Calculated properties

formula & symmetry & system & theory & remark & pairing energy for Mg$_{\mathrm{Hf}}^{0}$ + Y$_{\mathrm{Hf}}^{1-}$ → (Mg$_{\mathrm{Hf}}$-Y$_{\mathrm{Hf}}$)$^{1-}$ (energy cost of separating the pair) [eV] \\
\hline
HfZrO4 & Pc & Mg on Hf's site next to Y on Hf's site, an ordered alloy & PBE0 & Mg_Hf–Y_Hf can rearrange into a lower defect; the host may rearrange around Mg_Hf(0) & 0.92 \\